Within EAM (force field), AuAgAl2 (P4/mmm, tetragonal) is found to have a volume of the conventional unit cell of 69.84 Å³ and a number of formula units Z of 1. NbW (Cmmm, orthorhombic) was studied in r2SCAN, where its volume of the unit cell (4 atoms) equals 67.07 Å³. MgAl2SnO6 (P-3m1, trigonal) was studied in rVV10, where its unit cell volume equals 115.0 Å³, its number of atoms in the cell equals 10 and its volume per atom equals 11.50 Å³. Within LDA, Cu2Ge (Pnma, orthorhombic) is found to have a volume of the conventional unit cell (Z = 4) of 150.8 Å³ and a volume per atom of 12.56 Å³. Cd2SeS (Cm) was studied in Stillinger-Weber (force field), where its cell volume equals 629.3 Å³ and its number of atoms in the cell equals 24. Within HSE06, SrBa2PbTeSe3 (Pm, monoclinic) is found to have a unit cell volume (Z = 1) of 279.2 Å³ and a volume per atom of 34.89 Å³. KCaZrNbO6 (F-43m) was studied in PBEsol, where its cell volume (Z = 4) equals 528.0 Å³. Within r2SCAN, NaSmO2 (R-3m, rhombohedral) is found to have a unit cell volume (hexagonal axes, Z = 3) of 176.9 Å³. TiNb2Mo (F-43m, cubic) was studied in LDA, where its unit cell volume (Z = 4) equals 256.3 Å³. Co3Pt6CuNi2 (C2/m) was studied in PBEsol, where its unit cell volume equals 314.6 Å³ and its number of atoms in the cell equals 24. KHf2N3 (I4/mmm, tetragonal) was studied in r2SCAN, where its unit cell volume equals 183.5 Å³ and its number of formula units Z equals 2. Ta5Cu (P-1, triclinic) was studied in r²SCAN+SOC, where its volume of the unit cell (Z = 1) equals 102.5 Å³ and its volume per atom equals 17.08 Å³. BaMg2Ni3 (P4/mmm) was studied in PET-OMat-S (machine-learned potential), where its volume of the unit cell equals 108.5 Å³ and its number of formula units Z equals 1. PtTe (P4_2/mmc, tetragonal) was studied in LDA, where its cell volume V (Z = 2) equals 103.4 Å³. CaMgSi2P4 (I-4) was studied in PET-OMat-S (machine-learned potential), where its cell volume V (16 atoms) equals 343.4 Å³. Within LDA, Pt2Cu2AsPS4 (Cm, monoclinic) is found to have a volume of the unit cell (20 atoms) of 328.3 Å³. Within revPBE, beta-PdCu is found to have a unit-cell volume of 28.13 Å³ and a number of atoms in the cell of 2. Within r2SCAN, SrW4Re2N9 (Amm2, orthorhombic) is found to have a volume of the unit cell of 393.6 Å³, a number of formula units Z of 2 and a volume per atom of 12.30 Å³. NaTe (Pbam, orthorhombic) was studied in SevenNet-l3i5 (machine-learned potential), where its volume of the unit cell (8 atoms) equals 239.8 Å³ and its volume per atom equals 29.97 Å³. Within Stillinger-Weber (force field), 4H-zinc sulfide is found to have a cell volume V (8 atoms) of 157.9 Å³. Within r²SCAN+rVV10, K2P (R-3m) is found to have a unit cell volume (hexagonal axes, 18 atoms) of 545.4 Å³. Within r2SCAN, MgNi7B3 (I4_1/amd, tetragonal) is found to have a conventional cell volume of 841.3 Å³ and a number of formula units Z of 8. Within MACE-MPA-0 (machine-learned potential), Zr4NiCu (I422) is found to have a volume of the unit cell of 228.2 Å³, a number of formula units Z of 2 and a volume per atom of 19.01 Å³. Within PET-OMat-S (machine-learned potential), Ir3Au (I4/mmm, tetragonal) is found to have a volume of the conventional unit cell of 121.9 Å³ and a number of formula units Z of 2.